Calculations on GaSbO4 (space group Cmmm, orthorhombic) (300 K) with DFT (r2SCAN) yield a single-grain lattice thermal conductivity κ_l (a axis, 100 nm grain) of 18 W/m·K, a κ_L along b in a single 100 nm grain of 11 W/m·K and a lattice thermal conductivity along the c axis within a single 100 nm grain of 26 W/m·K.